[r2SCAN+rVV10] Tl2CuI3 (space group #58): electron density of states mass = 0.26 m_e, effective density of conduction states at 300 K = 3.4e+18 per cm³, distance to the next conduction band = 0.21 eV, hole mass = 3.2 m_e, hole density of states mass = 4.8 m_e, effective density of valence states at 300 K = 2.7e+20 per cm³